DFT results

At the r2SCAN+rVV10 level, C32H16GeI2N8 [P-1] shows a hole effective mass m<sub>h</sub>* at 13° to the [110] axis of 3.0 m₀, a hole effective mass m<sub>h</sub>* at 14° to the [10−1] axis of 6.3 m₀ and a hole effective mass m<sub>h</sub>* at 9° to the [1−11] axis of 19 m₀.